Simulation summary

compound & space group & theory & result \\
\hline
tetragonal AgGaSnSiP4 & No. 112 & DFT-r2SCAN & lattice thermal conductivity along the most conductive direction at room temperature (BTE, r2SCAN) 15.33 W/m·K; ratio of polycrystalline to single-crystal lattice thermal conductivity for 50 nm grains at room temperature in r2SCAN 22 % \\
trigonal Rb3Ac(AsO4)2 & No. 164 & DFT-r2SCAN & occupation n_4p per Rb atom 5.9; band center ε_4p − E_VBM of occupied Rb states -9.04 eV; occupation n_6d per Ac atom 1.2; band center ε_6d − E_VBM of occupied Ac states -3.02 eV; occupation n_5f per Ac atom 0.5; band center ε_5f − E_VBM of occupied Ac states -2.16 eV \\
tetragonal FePd2Pt & No. 123 & DFT-r2SCAN & average atomic basin volume of iron from Bader analysis 10.7 Å³; average atomic basin volume of palladium from Bader analysis 15.2 Å³; average atomic basin volume of platinum from Bader analysis 16.7 Å³ \\
tetragonal Fe6CoAl & No. 123 & DFT-r2SCAN & modulus of rigidity 91 GPa; Young's modulus 232 GPa \\
tetragonal W5Ta & No. 123 & DFT-r2SCAN & D_calc 18.73 g/cm^3; average nearest-neighbor distance ⟨dNN⟩ 2.754 Å; cell parameter a 3.187 Å; c lattice constant 9.605 Å; mean Ta-site bond distance (CN = 8) 2.792 Å \\
monoclinic PtH2Cl6 & No. 15 & r²SCAN+rVV10 & average on-site force constant of Pt 414 N/m; average on-site force constant of H 145 N/m; average on-site force constant of Cl 133 N/m \\
tetragonal Zr3Ni4As4 & No. 121 & r²SCAN with spin–orbit coupling & r2SCAN band gap with spin-orbit coupling 0.65 eV \\
orthorhombic HfFeAs & No. 62 & r²SCAN with spin–orbit coupling & Fe orbital moment for magnetization along the b axis 0.112 μB; orbital magnetic moment of iron with spins along the a axis 0.101 μB \\